Simulation summary

Compound, Space group, Case, Functional, Result
trigonal InGaTeSe, P3m1, -, r²SCAN+rVV10, E_exfol 15.2 meV Å⁻²; E_exf 54 meV per atom; exfoliation energy for a more favorable stacking order 15.6 meV Å⁻²; vacuum level shift ΔE_vac across the layer 0.23 eV
monoclinic Nb2SeBr3, C2/m, -, r²SCAN+rVV10, E_exfol 16.5 meV Å⁻²; E_exf 58 meV per atom; exfoliation energy for a more favorable stacking order 17.1 meV Å⁻²; monolayer DOS at EF 0.11 per eV per atom; vacuum level shift ΔE_vac across the layer 0.95 eV
monoclinic platinum gallium telluride PtGaTe4, C2/m, -, r²SCAN+rVV10, E_exfol 30.4 meV Å⁻²; E_exf 143 meV per atom; rigid-layer exfoliation energy 42.1 meV Å⁻²; exfoliation energy for a more favorable stacking order 33.0 meV Å⁻²; monolayer DOS at EF 0.28 per eV per atom
triclinic PbHI3, P-1, -, r²SCAN+rVV10, E_exfol 11.5 meV Å⁻²; E_exf 51 meV per atom; monolayer IP 6.30 eV
rhombohedral Sc2GeI2, R-3m, -, r²SCAN+rVV10, E_exfol 15.2 meV Å⁻²; E_exf 42 meV per atom; monolayer IP 4.61 eV
triclinic Au(SeO3)Cl, P-1, -, r²SCAN+rVV10, E_exfol 21.0 meV Å⁻²; E_exf 88 meV per atom; monolayer IP 7.28 eV
trigonal scandium chromium bromide ScCrBr6, P-31c, -, r²SCAN+U+rVV10, E_exfol 12.9 meV Å⁻²
rhombohedral copper technetium bromide Cu2TcBr6, R-3, -, r²SCAN+rVV10, E_exfol 17.6 meV Å⁻²; E_exf 72 meV per atom; monolayer IP 5.96 eV; electron affinity of the monolayer 5.21 eV
AsTeSe4, C2/m, -, optB86b-vdW, E_exfol 26.7 meV Å⁻²
AlGeSe3, P-31m, -, r²SCAN+rVV10, E_exfol 15.9 meV Å⁻²; E_exf 56 meV per atom; exfoliation energy for a more favorable stacking order 17.7 meV Å⁻²; monolayer IP 6.17 eV
TaTe2, P63/mmc, layer: kind 1 of 2, r²SCAN+rVV10, E_exfol 24.0 meV Å⁻²; E_exf 95 meV per atom; monolayer DOS at EF 0.49 per eV per atom; monolayer work function 4.50 eV; net moment μ_net of the free-standing layer 0.34 μB per formula unit
orthorhombic YTeI, Pmmn, -, r²SCAN+rVV10, E_exfol 13.5 meV Å⁻²; E_exf 60 meV per atom; monolayer IP 5.89 eV
monoclinic hafnium tin selenide HfSnSe3, P21/m, -, r²SCAN+rVV10, E_exfol 16.9 meV Å⁻²; E_exf 48 meV per atom; exfoliation energy for a more favorable stacking order 17.6 meV Å⁻²
GaTeI, P3m1, -, r²SCAN+D4, E_exfol 13.2 meV Å⁻²
trigonal calcium iodide CaI2, P-3m1, -, r²SCAN+rVV10, E_exfol 10.4 meV Å⁻²; E_exf 60 meV per atom; monolayer IP 7.02 eV
TeSe2, R-3m, -, r²SCAN+rVV10, E_exfol 18.8 meV Å⁻²; E_exf 84 meV per atom; exfoliation energy for a more favorable stacking order 20.4 meV Å⁻²
monoclinic HfTe2S6, C2/m, -, r²SCAN+rVV10, E_exfol 16.3 meV Å⁻²; E_exf 67 meV per atom; exfoliation energy for a more favorable stacking order 17.2 meV Å⁻²
monoclinic GaSnIBr4, C2/m, -, r²SCAN+rVV10, E_exfol 5.3 meV Å⁻²; E_exf 33 meV per atom; exfoliation energy for a more favorable stacking order 8.0 meV Å⁻²
monoclinic manganese platinum selenide MnPtSe4, C2/m, -, r²SCAN+rVV10, E_exfol 20.5 meV Å⁻²; E_exf 78 meV per atom; monolayer IP 5.59 eV
ZrTe3, P21/m, -, r²SCAN+D4, E_exfol 18.7 meV Å⁻²; E_exf (no vdW term) 7 meV Å⁻²
ZrNbS4, P2/m, -, r²SCAN+rVV10, E_exfol 19.5 meV Å⁻²; E_exf 70 meV per atom; exfoliation energy for a more favorable stacking order 21.8 meV Å⁻²; monolayer DOS at EF 0.40 per eV per atom; monolayer work function 5.51 eV
monoclinic Mg2I3Cl, C2/m, -, r²SCAN+rVV10, E_exfol 9.4 meV Å⁻²; E_exf 44 meV per atom; exfoliation energy for a more favorable stacking order 9.7 meV Å⁻²
C20H28N8Na2NiO6, P-1, -, r²SCAN+rVV10, E_exfol 11.7 meV Å⁻²; E_exf 15 meV per atom; monolayer IP 4.63 eV; electron affinity of the monolayer 1.65 eV
trigonal Mo3SeCl7, P3m1, -, r²SCAN+U+rVV10, E_exfol 13.0 meV Å⁻²; E_exf 55 meV per atom; vacuum level shift ΔE_vac across the layer 0.15 eV; monolayer thickness between outermost atomic centers 3.02 Å